{"formula": "V2Sc2O7", "sg": "Fd-3m", "xc": "r²SCAN+U", "E_f [eV per atom]": -3.09}
{"formula": "MgGeAs2", "sg": "I-42d", "xc": "DFT (r2SCAN)", "E_f [eV per atom]": -0.36}
{"formula": "MoTeSe", "case": "sheet", "xc": "MACE-MPA-0 (machine-learned potential)", "E_f [eV per atom]": -0.43}
{"formula": "Na2LiPO4", "sg": "Pna21", "xc": "DFT (r2SCAN)", "E_f [eV per atom]": -2.44}
{"formula": "RbGeF3", "sg": "R3m", "xc": "DFT (r2SCAN)", "E_f [eV per atom]": -2.59}
{"formula": "Tl2SeBr4Cl2", "sg": "I4/mmm", "xc": "r²SCAN+rVV10", "E_f [eV per atom]": -0.66}
{"formula": "PtLuSi", "sg": "Pnma", "xc": "DFT (PBE)", "E_f [eV per atom]": -1.17}
{"formula": "RaAg2Tl", "sg": "Cmcm", "xc": "DFT (r2SCAN)", "E_f [eV per atom]": -0.20}
{"formula": "VMgLiF6", "sg": "P42nm", "xc": "r²SCAN+U", "E_f [eV per atom]": -3.43}
{"formula": "InZnCsCl4", "sg": "Pnma", "xc": "r²SCAN+rVV10", "E_f [eV per atom]": -1.62}
{"formula": "InYBa2Se5", "sg": "P-1", "xc": "r²SCAN+rVV10", "E_f [eV per atom]": -1.91}
{"formula": "Al2InScN4", "sg": "R3m", "xc": "RPBE", "E_f [eV per atom]": -0.71}